Computed values

PBEsol+DMFT run on cubic MoFe2Al in Fm-3m, (110) surface, 6.1-Å-thick slab (remark: not the ground state) finished: Sommerfeld constant = 9.644 mJ/(mol K²)
r2SCAN run on tetragonal SrLa4Mg5 in P4/mmm finished: ΔE_hull = 13 meV atom⁻¹, cohesive energy per atom = 2.72 eV atom⁻¹, N(E_F) = 0.84 per eV per atom, γ_bare = 19.7 mJ/(mol K²), ρ = 3.90 g cm⁻³
PBEsol+DMFT run on VAu in P4/nmm finished: Sommerfeld constant = 16.790 mJ/(mol K²)
PBEsol+DMFT run on ZrNiAuAl in P-6m2 finished: Sommerfeld constant = 6.452 mJ/(mol K²)